Computed values

MgAg4Bi2 (C2/m) was studied in r²SCAN+rVV10, where its atomic volume equals 23 Å³/atom.

Within DFT (r2SCAN), Mg2Pd8Bi (Immm) is found to have an atomic volume of 17 Å³/atom.

PdRbSe (C2/m, No. 12) was studied in r²SCAN+rVV10, where its atomic volume equals 28 Å³/atom.

AsCdLaO (P4/nmm, No. 129) was studied in DFT-PBEsol, where its atomic volume equals 20 Å³/atom.

Within rVV10, NbSe (P-6m2, No. 187) is found to have an atomic volume of 19 Å³/atom.

Co3Lu (R-3m, No. 166) was studied in DFT-PBE, where its atomic volume equals 14 Å³/atom.

Mg7S2Se2Te3 (R3m) (-2.25% biaxial strain in the (11-20) plane) was studied in DFT (r2SCAN), where its atomic volume equals 27 Å³/atom.

Nb2Zr (P6_3/mmc, No. 194) was studied in DFT (r2SCAN), where its atomic volume equals 20 Å³/atom.

Within DFT (r2SCAN), BS3Sr (C2/c, No. 15) (non-spin-polarized) is found to have an atomic volume of 25 Å³/atom.

Within DFT-PBEsol, B2SbSc4Te (P-6m2, No. 187) is found to have an atomic volume of 19 Å³/atom.

Within r²SCAN+rVV10, C11H20Cl2GeN2 (Cc, No. 9) is found to have an atomic volume of 10 Å³/atom.

Co2CrMoTi4 (P4/mmm, No. 123) (superlattice period 1 + 1) was studied in DFT-PBEsol, where its atomic volume equals 14 Å³/atom.

MgO8Pb2Pu (Cmmm, No. 65) was studied in DFT (r2SCAN), where its atomic volume equals 14 Å³/atom.

CaMnO2 (R-3m, No. 166) was studied in DFT (r2SCAN), where its atomic volume equals 12 Å³/atom.

Within rSCAN, PdInSb (P4/nmm) is found to have an atomic volume of 23 Å³/atom.

D019 InNi3 (-1.6% [1-100] uniaxial strain) was studied in HISS (remark: doubtful: the cell isn't fully relaxed), where its atomic volume equals 14 Å³/atom.

ZrTiIr4Cu2 (P4/mmm) (at 8 GPa) was studied in DFT (r2SCAN), where its atomic volume equals 14 Å³/atom.

BaP2Sn2 (P4_2mc, No. 105) was studied in DFT (r2SCAN), where its atomic volume equals 30 Å³/atom.

Hf3Ta5V4 (I4mm, No. 107) was studied in DFT (r2SCAN), where its atomic volume equals 18 Å³/atom.

AuCuPdSn (Ama2) was studied in PET-OMat-S (machine-learned potential), where its atomic volume equals 17 Å³/atom.

CdSb2Si (I-42d, No. 122) was studied in HSE06+D3, where its atomic volume equals 29 Å³/atom.

Within HISS, Ba2IrO6 (Fm-3m, No. 225) ((110)-plane biaxial strain: +4.5%) is found to have an atomic volume of 16 Å³/atom.

TiW2MoSi8 (Cmmm) was studied in hybrid DFT (HSE06), where its atomic volume equals 13 Å³/atom.

Within DFT (r2SCAN), BiMgO(AsO4) (P-1) is found to have an atomic volume of 13 Å³/atom.